First-principles data

## NiSi(111) [Pnma]/PbBr2(001) [Pnma]
r2SCAN+rVV10 results
remark: this method failed a lab check: work of separation
work of separation: 0.85 J/m²

## monoclinic Nb2NiSe6 (niobium nickel selenide) (C2/m, monoclinic)
r2SCAN+rVV10 results
resistivity–mean free path product along the worst axis: 865 ×10⁻¹⁶ Ω m²

## La6InAl (P4/mmm)
DFT-r2SCAN results
real permittivity ε′ at 633 nm: -14
optical dielectric constant (imaginary part, 633 nm): 28

## cubic BaLu2O4 (barium lutetium oxide) (Fd-3m, cubic), holes
HSE06+SOC results
absolute Seebeck coefficient S(T = 300 K) at doping level N = 1e+18 cm⁻³: 695 μV K⁻¹
absolute Seebeck coefficient S(T = 300 K) at doping level N = 1e+19 cm⁻³: 497 μV K⁻¹
absolute Seebeck coefficient S(T = 300 K) at doping level N = 1e+20 cm⁻³: 301 μV K⁻¹
absolute Seebeck coefficient S(T = 300 K) at doping level N = 1e+21 cm⁻³: 127 μV K⁻¹

## orthorhombic CrTa2O5N (Pmn21, orthorhombic)
r2SCAN+U and HSE06 results
elastic stiffness constant C44: 223 GPa
elastic stiffness constant C55: 118 GPa
elastic stiffness constant C66: 121 GPa

## Zr4InGeN2 (P-6m2)
DFT-r2SCAN results
unscreened intraband plasma energy: 4.19 eV
unscreened plasma energy (minimum over polarisation directions): 2.72 eV
lowest bulk plasmon energy: 14.76 eV
αs (opaque sample): 42 %
VLT (10 nm film): 24 %
width of the hyperbolic frequency range: 0.00 eV

## orthorhombic Ce-Ga compound CeGa (Cmcm, orthorhombic)
optB88-vdW+SOC results
calculated band gap: 0.0 eV

## Nb2PtGa (P21/m)
DFT-r2SCAN results
remark: metallic, and in good metals electrons carry most of the heat
B/G: 3.32
longitudinal sound velocity: 4.90 km/s
speed of sound (transverse waves): 2.27 km/s
mean sound speed: 2.56 km/s
characteristic Debye temperature Θ: 300 K
minimum lattice thermal conductivity κ_min: 0.82 W/(m·K)

## orthorhombic Sr3CoNbO7 (strontium cobalt niobium oxide) (Aea2, orthorhombic)
DFT-HSE06 results
calculated band gap: 1.8 eV

## monoclinic Sc-Pd-Au compound ScPd2Au8 (C2/m, monoclinic)
DFT-r2SCAN results
volume: 17 A^3/atom

## delafossite YCuO2 (R-3m, rhombohedral)
r2SCAN, at 300 K with vibrations results
equilibrium volume at room temperature (r2SCAN + phonons): 15.40 A^3/atom

## orthorhombic Sr-Ni-Ag compound Sr2Ni2Ag (Immm, orthorhombic)
DFT-r2SCAN results
compression modulus: 55 GPa